First-principles data

We ran HSE06+D3 on CdBi₄Te₇ (P3̄m1) and found that its calculated lowest direct bandgap is 0.70 eV, its ρ_calc is 8.11 g cm⁻³ and its energy relative to competing phases is 7 meV per atom.

When Pu₂CrNaN₄ (Cmcm) is calculated with DFT-r2SCAN, the DOS(EF) (with SOC) is 0.42 per eV per atom.